DFT-r2SCAN predicts that Nb4WIr5 [#123] has an interband ε2 averaged over 800–2500 nm of 18.
DFT-r2SCAN gives ZrIn3 [I4/mmm] an interband ε2 averaged over 800–2500 nm of 28.
DFT-r2SCAN gives LaPt2B [#180] an interband ε2 averaged over 800–2500 nm of 32.
DFT-r2SCAN predicts that Ba2PtGe3 [#69] has an interband ε2 averaged over 800–2500 nm of 23.
DFT-r2SCAN predicts that Ca2Au9Bi [#166] has an interband ε2 averaged over 800–2500 nm of 42.
r²SCAN+rVV10 gives La2Y2CBi2 [#139] an interband ε2 averaged over 800–2500 nm of 15.
DFT-r2SCAN gives CaIr3Sn7 [#167] an interband ε2 averaged over 800–2500 nm of 22.
DFT-r2SCAN gives Pt3CuBe2 [#123] an interband ε2 averaged over 800–2500 nm of 26.
DFT-r2SCAN gives LaRuSn [Pnma] an interband ε2 averaged over 800–2500 nm of 23.
DFT-r2SCAN gives CaMg2CuAu4 [R-3m] an interband ε2 averaged over 800–2500 nm of 46.
DFT-r2SCAN predicts that Ca2PdP2 [#12] has an interband ε2 averaged over 800–2500 nm of 5.0.
DFT-r2SCAN gives Sc4Ru3Ag [R-3m] an interband ε2 averaged over 800–2500 nm of 36.
DFT-r2SCAN predicts that SrIrIn6 [#123] has an interband ε2 averaged over 800–2500 nm of 33.
DFT-r2SCAN gives TiZn [P4/mmm] an interband ε2 averaged over 800–2500 nm of 22.
DFT-r2SCAN predicts that SrIr2Si2 [#70] has an interband ε2 averaged over 800–2500 nm of 23.
r²SCAN+rVV10 gives BaSrCuTe3 [#63] an interband ε2 averaged over 800–2500 nm of 9.4.